DFT results

1. Mo-Ag compound Mo₅Ag (space group C2/m): EAM (force field) softest optical mode frequency at q = 0 (negative if unstable) 135.1 1/cm
2. open-framework Si (Si24) (space group Cmcm), +0.5% equibiaxial strain in (010): GFN1-xTB (tight binding) softest optical mode frequency at q = 0 (negative if unstable) 47.94 1/cm